Calculated properties

Calculations on Sr2TaNb4O9 [P4/mmm] with r2SCAN meta-GGA yield an electronic density of states N(EF) with SO coupling of 0.14 per eV per atom. With r²SCAN+rVV10, we obtain for P63/mmc Nb4AlC3(0001) on R-3m Bi2Se3(0001) (remark: this method failed a lab check: work of separation) a work per unit area to separate the interface into two free surfaces of 2.59 J m-2. Calculations on the (010) face of CuSnBaSe3 [P2_1/m, #11] (t_film = 8.3 Å) with HSE06 hybrid DFT (remark: doubtful: this k-mesh is coarse for a metal) yield a CBM depth below vacuum of 3.3 eV. Calculations on the (001) face of chalcopyrite SnZnN2 (top layer Zn (out of ZnSn), then 2 N, from the bulk band edges) with r2SCAN meta-GGA yield a CBM depth below vacuum of 4.7 eV. With AM05, we obtain for Al3CuPtNi [Pmm2, #25] (pressurized to 7.5 GPa) an electronic DOS in a window of about ±0.2 eV centered on the Fermi energy of 0.427 states/eV per atom. Calculations on F_S in Ga2SiS [I-42d, #122] (Δμ at the growth limit of lowest defect ΔHf) with r²SCAN with HSE06 band edges yield a formation energy at the VBM for charge state +1 of 0.90 eV, a formation energy at the VBM for charge state 0 of 2.21 eV and a formation energy at the VBM for charge state -1 of 2.96 eV. Calculations on Ga4AgSr [Cmcm, #63] with r2SCAN meta-GGA yield a hyperbolic window width of 0.00 eV and a ⟨ε2^inter⟩ (800–2500 nm) of 74. Calculations on LaAgTe2 [P2/m] with r²SCAN+rVV10 yield an energy offset between the first and second valence bands of 0.00 eV. With r²SCAN+rVV10, we obtain for Ga2MgCl8 [C2/c, #15] an EFG tensor eigenvalue Vzz for Mg of -0.30 ×10²¹ V/m², an asymmetry parameter of the electric field gradient at Mg of 0.18, an unsigned quadrupole coupling constant (QCC) of Mg of 1.42 MHz, a highest Mg NQR frequency of 0.423 MHz, an EFG tensor eigenvalue Vzz for Ga of -5.04 ×10²¹ V/m² and an asymmetry parameter of the electric field gradient at Ga of 0.47. With HSE06 hybrid DFT, we obtain for Zr6Ag7F31 [R-3, #148] (ε = +1% along [11-20], all other strain components zero) a calculated Eg (direct) of 4.931 eV, an E_strain of 0.520 meV/atom and a uniaxial stress (+ tensile, − compressive) of 1.255 GPa. Calculations on the (Ca_Al + V_Al) complex in α-Al2O3 [R-3c, #167] with HSE06 hybrid DFT (remark: Ca_Al–v_Al(+2) can rearrange into a lower defect; the host may rearrange around Ca_Al–v_Al(+2); Ca_Al–v_Al(+1) can rearrange into a lower defect; a lower state of Ca_Al–v_Al(+1) may be missing; Ca_Al–v_Al can rearrange into a lower defect) yield a charge-state transition level (2+/+) referenced to the VBM of 0.36 eV and a charge-state transition level (2+/+) under the CBM of 7.75 eV. With r2SCAN meta-GGA, we obtain for SnIn3Au8 [Cm, #8] a ρ × λ (worst axis) of 19.4 ×10⁻¹⁶ Ω m².